HSE06 hybrid DFT gives Ti<sub>3</sub>Pb [Cmcm] a cell volume of 290.6 Å³ and a number of atoms in the cell of 16.
MACE-MPA-0 (machine-learned potential) predicts that FePd<sub>3</sub>Au [Cmcm] has a cell volume V of 307.7 Å³, a number of atoms in the cell of 20 and a volume per atom of 15.38 Å³.
MACE-MPA-0 (machine-learned potential) predicts that LuO<sub>2</sub> [C2/m] has a volume of the conventional unit cell (12 atoms) of 146.6 Å³ and a volume per atom of 12.21 Å³.
r2SCAN meta-GGA predicts that cristobalite-type BPO4 [I-4] has a unit-cell volume of 126.1 Å³ and a number of atoms in the cell of 12.